{"formula": "MgBe4O5", "sg": "#160", "xc": "DFT-r2SCAN", "magnetic moment per formula unit [μB]": 0.00}
{"formula": "Cs3NiF6", "sg": "#12", "xc": "r²SCAN+U", "remark": "the magnetic order is undecided", "magnetic moment [μB per formula unit]": 1.0}
{"formula": "ZrIr3B2", "sg": "#191", "xc": "DFT-PBE", "magnetic moment per formula unit [μB]": 0.00}
{"formula": "Y4IrGe3", "sg": "#25", "xc": "DFT-r2SCAN", "magnetic moment per formula unit [μB]": 0.00}
{"formula": "AgZn2InTe4", "sg": "I-42m", "xc": "DFT-r2SCAN", "net magnetic moment [μB per formula unit]": 0.00}
{"formula": "CoPd", "sg": "P-6m2", "xc": "DFT-PBEsol", "total magnetic moment per formula unit [μB]": 2.20}
{"formula": "Li5V12O30", "sg": "#10", "xc": "DFT-r2SCAN", "remark": "the magnetic order is undecided", "total spin moment [μB/formula unit]": 4.29}
{"formula": "AgCo", "sg": "#187", "xc": "DFT-r2SCAN", "remark": "another spin order may be lower", "total magnetic moment [μB per formula unit]": 1.80}